With r2SCAN+rVV10 with HSE06 band edges, we obtain for hexagonal MnTe(11-20) with a tetragonal TaMoN(001) overlayer (remark: this method failed a lab check: a barrier's change between two metals on one substrate) an n-SBH of 0.340 eV and a p-SBH of 0.725 eV.
With DFT-PBEsol, we obtain for Hf1 Li4 Zn1 [F-43m] an atomic volume of 15.5 Å3/atom.